Calculated properties

## monoclinic ScNbS₄ (C2/m), mobile electrons
r²SCAN with spin–orbit coupling results
remark: The undoped crystal's own electrons and holes change the coefficient by 10 μV/K or more up to 10¹⁹ per cm³ at 300 K, up to 10²⁰ at 600 K and up to 10²⁰ at 900 K, and the second set's often at heavier doping and lower temperature too. Those values hang on the gap, and on giving electrons and holes the same relaxation time. r2SCAN usually makes a gap too narrow. HSE06 gives these bands a gap of 0.32 eV
S at carrier concentration 1e+18 cm⁻³ and T = 600 K: -24 μV K⁻¹
S at carrier concentration 1e+19 cm⁻³ and T = 600 K: -34 μV K⁻¹
S at carrier concentration 1e+20 cm⁻³ and T = 600 K: -105 μV K⁻¹
S at carrier concentration 1e+21 cm⁻³ and T = 600 K: -68 μV K⁻¹

## MgIn2GeN4 (I-42m), holes
HSE06 with spin–orbit coupling results
S at carrier concentration 1e+18 cm⁻³ and T = 600 K: 717 μV K⁻¹
S at carrier concentration 1e+19 cm⁻³ and T = 600 K: 519 μV K⁻¹
S at carrier concentration 1e+20 cm⁻³ and T = 600 K: 327 μV K⁻¹
S at carrier concentration 1e+21 cm⁻³ and T = 600 K: 168 μV K⁻¹

## tetragonal TaBO₄ (I4₁/amd), positive charge carriers (holes)
r²SCAN with spin–orbit coupling results
S at carrier concentration 1e+18 cm⁻³ and T = 600 K: 716 μV K⁻¹
S at carrier concentration 1e+19 cm⁻³ and T = 600 K: 518 μV K⁻¹
S at carrier concentration 1e+20 cm⁻³ and T = 600 K: 321 μV K⁻¹
S at carrier concentration 1e+21 cm⁻³ and T = 600 K: 140 μV K⁻¹

## monoclinic Ba₄Te₂SeS (P2/m), positive charge carriers (holes)
HSE06 with spin–orbit coupling results
S at carrier concentration 1e+18 cm⁻³ and T = 600 K: 549 μV K⁻¹
S at carrier concentration 1e+19 cm⁻³ and T = 600 K: 355 μV K⁻¹
S at carrier concentration 1e+20 cm⁻³ and T = 600 K: 187 μV K⁻¹
S at carrier concentration 1e+21 cm⁻³ and T = 600 K: 85 μV K⁻¹

## tetragonal Yb₄As₂O (I4/mmm), positive charge carriers (holes)
r²SCAN with spin–orbit coupling results
remark: The undoped crystal's own electrons and holes change the coefficient by 10 μV/K or more up to 10²¹ per cm³ at 300 K, up to 10²¹ at 600 K and up to 10²¹ at 900 K, and the second set's often at heavier doping and lower temperature too. Those values, of which some even have their sign reversed, hang on the overlap, and on giving electrons and holes the same relaxation time. r2SCAN can close a real gap; The holes are so heavy that they may hop rather than move in bands, which the calculation assumes
S at carrier concentration 1e+18 cm⁻³ and T = 600 K: -115 μV K⁻¹
S at carrier concentration 1e+19 cm⁻³ and T = 600 K: -115 μV K⁻¹
S at carrier concentration 1e+20 cm⁻³ and T = 600 K: -116 μV K⁻¹
S at carrier concentration 1e+21 cm⁻³ and T = 600 K: -127 μV K⁻¹

## Cs2PdC2 (P-3m1), holes
r²SCAN with spin–orbit coupling results
S at carrier concentration 1e+18 cm⁻³ and T = 600 K: 755 μV K⁻¹
S at carrier concentration 1e+19 cm⁻³ and T = 600 K: 556 μV K⁻¹
S at carrier concentration 1e+20 cm⁻³ and T = 600 K: 358 μV K⁻¹
S at carrier concentration 1e+21 cm⁻³ and T = 600 K: 162 μV K⁻¹

## monoclinic Sr₂Bi₂O₂S₃ (C2/m), positive charge carriers (holes)
HSE06 with spin–orbit coupling results
S at carrier concentration 1e+18 cm⁻³ and T = 600 K: 550 μV K⁻¹
S at carrier concentration 1e+19 cm⁻³ and T = 600 K: 355 μV K⁻¹
S at carrier concentration 1e+20 cm⁻³ and T = 600 K: 184 μV K⁻¹
S at carrier concentration 1e+21 cm⁻³ and T = 600 K: 71 μV K⁻¹

## tetragonal SrSbSe₂F (P4/nmm), positive charge carriers (holes)
HSE06 with spin–orbit coupling results
S at carrier concentration 1e+19 cm⁻³ and T = 600 K: 45 μV K⁻¹
S at carrier concentration 1e+20 cm⁻³ and T = 600 K: 67 μV K⁻¹

## full-Heusler YPd₂Bi, mobile electrons
r²SCAN with spin–orbit coupling results
remark: The undoped crystal's own electrons and holes change the coefficient by 10 μV/K or more up to 10²¹ per cm³ at 300 K, up to 10²¹ at 600 K and up to 10²¹ at 900 K, and the second set's often at heavier doping and lower temperature too. Those values, of which some even have their sign reversed, hang on the overlap, and on giving electrons and holes the same relaxation time. HSE06 gives these bands no gap
S at carrier concentration 1e+18 cm⁻³ and T = 600 K: 4 μV K⁻¹
S at carrier concentration 1e+19 cm⁻³ and T = 600 K: 4 μV K⁻¹
S at carrier concentration 1e+20 cm⁻³ and T = 600 K: 3 μV K⁻¹
S at carrier concentration 1e+21 cm⁻³ and T = 600 K: -14 μV K⁻¹

## Zn2P2Se6 (R-3), electrons
r²SCAN with spin–orbit coupling results
S at carrier concentration 1e+18 cm⁻³ and T = 600 K: -414 μV K⁻¹
S at carrier concentration 1e+19 cm⁻³ and T = 600 K: -225 μV K⁻¹
S at carrier concentration 1e+20 cm⁻³ and T = 600 K: -106 μV K⁻¹
S at carrier concentration 1e+21 cm⁻³ and T = 600 K: -89 μV K⁻¹

## monoclinic SnGe₂F₈ (C2/m), mobile electrons
r²SCAN with spin–orbit coupling results
S at carrier concentration 1e+18 cm⁻³ and T = 600 K: -707 μV K⁻¹
S at carrier concentration 1e+19 cm⁻³ and T = 600 K: -509 μV K⁻¹
S at carrier concentration 1e+20 cm⁻³ and T = 600 K: -311 μV K⁻¹
S at carrier concentration 1e+21 cm⁻³ and T = 600 K: -119 μV K⁻¹

## RbAl(NH2)4 (P4/n), holes
HSE06 with spin–orbit coupling results
remark: The holes are so heavy that they may hop rather than move in bands, which the calculation assumes
S at carrier concentration 1e+18 cm⁻³ and T = 600 K: 804 μV K⁻¹
S at carrier concentration 1e+19 cm⁻³ and T = 600 K: 605 μV K⁻¹
S at carrier concentration 1e+20 cm⁻³ and T = 600 K: 406 μV K⁻¹
S at carrier concentration 1e+21 cm⁻³ and T = 600 K: 205 μV K⁻¹

## monoclinic BaTe₂F₁₀ (C2/c), positive charge carriers (holes)
HSE06 with spin–orbit coupling results
S at carrier concentration 1e+18 cm⁻³ and T = 600 K: 790 μV K⁻¹
S at carrier concentration 1e+19 cm⁻³ and T = 600 K: 591 μV K⁻¹
S at carrier concentration 1e+20 cm⁻³ and T = 600 K: 393 μV K⁻¹
S at carrier concentration 1e+21 cm⁻³ and T = 600 K: 194 μV K⁻¹

## monoclinic Ba₂SnOF₆ (Cc), positive charge carriers (holes)
r²SCAN with spin–orbit coupling results
remark: The holes are so heavy that they may hop rather than move in bands, which the calculation assumes
S at carrier concentration 1e+18 cm⁻³ and T = 600 K: 760 μV K⁻¹
S at carrier concentration 1e+19 cm⁻³ and T = 600 K: 561 μV K⁻¹
S at carrier concentration 1e+20 cm⁻³ and T = 600 K: 362 μV K⁻¹
S at carrier concentration 1e+21 cm⁻³ and T = 600 K: 158 μV K⁻¹

## monoclinic AgCdInSe₃ (Cm), positive charge carriers (holes)
HSE06 with spin–orbit coupling results
S at carrier concentration 1e+18 cm⁻³ and T = 600 K: 606 μV K⁻¹
S at carrier concentration 1e+19 cm⁻³ and T = 600 K: 410 μV K⁻¹
S at carrier concentration 1e+20 cm⁻³ and T = 600 K: 216 μV K⁻¹
S at carrier concentration 1e+21 cm⁻³ and T = 600 K: 56 μV K⁻¹

## tetragonal AgZn₂InS₄ (I-42m), mobile electrons
r²SCAN with spin–orbit coupling results
S at carrier concentration 1e+18 cm⁻³ and T = 600 K: -363 μV K⁻¹
S at carrier concentration 1e+19 cm⁻³ and T = 600 K: -178 μV K⁻¹
S at carrier concentration 1e+20 cm⁻³ and T = 600 K: -57 μV K⁻¹

## triclinic C₁₀H₂₆O₆P₂Sn (P-1), positive charge carriers (holes)
r²SCAN with spin–orbit coupling results
S at carrier concentration 1e+18 cm⁻³ and T = 600 K: 720 μV K⁻¹
S at carrier concentration 1e+19 cm⁻³ and T = 600 K: 522 μV K⁻¹
S at carrier concentration 1e+20 cm⁻³ and T = 600 K: 323 μV K⁻¹
S at carrier concentration 1e+21 cm⁻³ and T = 600 K: 124 μV K⁻¹

## monoclinic GeSb₄S₇ (P2₁/m), mobile electrons
r²SCAN with spin–orbit coupling results
S at carrier concentration 1e+18 cm⁻³ and T = 600 K: -536 μV K⁻¹
S at carrier concentration 1e+19 cm⁻³ and T = 600 K: -339 μV K⁻¹
S at carrier concentration 1e+20 cm⁻³ and T = 600 K: -154 μV K⁻¹
S at carrier concentration 1e+21 cm⁻³ and T = 600 K: -50 μV K⁻¹

## cubic Ba₂NdNbO₆ (Fm-3m), mobile electrons
HSE06 results
S at carrier concentration 1e+18 cm⁻³ and T = 600 K: -725 μV K⁻¹
S at carrier concentration 1e+19 cm⁻³ and T = 600 K: -527 μV K⁻¹
S at carrier concentration 1e+20 cm⁻³ and T = 600 K: -329 μV K⁻¹
S at carrier concentration 1e+21 cm⁻³ and T = 600 K: -134 μV K⁻¹

## Sc2Rh5GeB2 (P4/mbm), holes
r²SCAN with spin–orbit coupling results
remark: The undoped crystal's own electrons and holes change the coefficient by 10 μV/K or more up to 10²¹ per cm³ at 300 K, up to 10²¹ at 600 K and up to 10²¹ at 900 K, and the second set's often at heavier doping and lower temperature too. Those values, of which some even have their sign reversed, hang on the overlap, and on giving electrons and holes the same relaxation time. r2SCAN can close a real gap. HSE06 gives these bands no gap
S at carrier concentration 1e+18 cm⁻³ and T = 600 K: -24 μV K⁻¹
S at carrier concentration 1e+19 cm⁻³ and T = 600 K: -24 μV K⁻¹
S at carrier concentration 1e+20 cm⁻³ and T = 600 K: -24 μV K⁻¹
S at carrier concentration 1e+21 cm⁻³ and T = 600 K: -24 μV K⁻¹

## HP2-SiS₂ (P2₁/c), mobile electrons
r²SCAN with spin–orbit coupling results
S at carrier concentration 1e+18 cm⁻³ and T = 600 K: -615 μV K⁻¹
S at carrier concentration 1e+19 cm⁻³ and T = 600 K: -416 μV K⁻¹
S at carrier concentration 1e+20 cm⁻³ and T = 600 K: -221 μV K⁻¹
S at carrier concentration 1e+21 cm⁻³ and T = 600 K: -59 μV K⁻¹

## monoclinic HfTiO₄ (P2/c), mobile electrons
r²SCAN with spin–orbit coupling results
S at carrier concentration 1e+18 cm⁻³ and T = 600 K: -801 μV K⁻¹
S at carrier concentration 1e+19 cm⁻³ and T = 600 K: -602 μV K⁻¹
S at carrier concentration 1e+20 cm⁻³ and T = 600 K: -405 μV K⁻¹
S at carrier concentration 1e+21 cm⁻³ and T = 600 K: -212 μV K⁻¹

## monoclinic SnSi₂O₆ (C2/c), mobile electrons
HSE06 with spin–orbit coupling results
S at carrier concentration 1e+18 cm⁻³ and T = 600 K: -491 μV K⁻¹
S at carrier concentration 1e+19 cm⁻³ and T = 600 K: -296 μV K⁻¹
S at carrier concentration 1e+20 cm⁻³ and T = 600 K: -123 μV K⁻¹

## rhombohedral Li₂BaMg₂Si₂ (R-3m), mobile electrons
HSE06 with spin–orbit coupling results
S at carrier concentration 1e+18 cm⁻³ and T = 600 K: -38 μV K⁻¹
S at carrier concentration 1e+19 cm⁻³ and T = 600 K: -53 μV K⁻¹
S at carrier concentration 1e+20 cm⁻³ and T = 600 K: -129 μV K⁻¹
S at carrier concentration 1e+21 cm⁻³ and T = 600 K: -56 μV K⁻¹